Simulation summary

crystal; symmetry; case; functional; net moment change [Bohr magnetons]
Ba₄SiP₄; No. 218; neutral Si vacancy defect, Wyckoff position 6c at (0.25, 0.5, 0), Si-rich limit; r2SCAN+rVV10; 0.0
wurtz-stannite CdAg₂SiS₄; -; neutral Si vacancy defect, under silicon-rich conditions; DFT (r2SCAN); 0.0